DFT results

formula, symmetry, functional, result
V2GaC, P63/mmc, DFT-r2SCAN, orbital-resolved DOS at EF for V 3d (eV⁻¹ per V atom) 1.04; orbital-resolved DOS at EF for Ga 4s (eV⁻¹ per Ga atom) 0.002; orbital-resolved DOS at EF for Ga 4p (eV⁻¹ per Ga atom) 0.13; orbital-resolved DOS at EF for C 2p (eV⁻¹ per C atom) 0.046
Mg2Rh3Sb, P-3m1, DFT-r2SCAN, orbital-resolved DOS at EF for Rh 4d (eV⁻¹ per Rh atom) 0.47; orbital-resolved DOS at EF for Sb 5s (eV⁻¹ per Sb atom) 0.027; orbital-resolved DOS at EF for Sb 5p (eV⁻¹ per Sb atom) 0.36
As2Ba4Bi, I-42d, r2SCAN+rVV10, orbital-resolved DOS at EF for Ba 5d (eV⁻¹ per Ba atom) 0.36; orbital-resolved DOS at EF for Bi 6s (eV⁻¹ per Bi atom) 0.009; orbital-resolved DOS at EF for Bi 6p (eV⁻¹ per Bi atom) 2.49; orbital-resolved DOS at EF for As 4s (eV⁻¹ per As atom) 0.010; orbital-resolved DOS at EF for As 4p (eV⁻¹ per As atom) 1.66
AlInLa4Zn2, R-3m, DFT-r2SCAN, orbital-resolved DOS at EF for La 5d (eV⁻¹ per La atom) 1.41; orbital-resolved DOS at EF for La 4f (eV⁻¹ per La atom) 0.12; orbital-resolved DOS at EF for Zn 3d (eV⁻¹ per Zn atom) 0.014; orbital-resolved DOS at EF for In 5s (eV⁻¹ per In atom) 0.045; orbital-resolved DOS at EF for In 5p (eV⁻¹ per In atom) 0.48; orbital-resolved DOS at EF for Al 3p (eV⁻¹ per Al atom) 0.60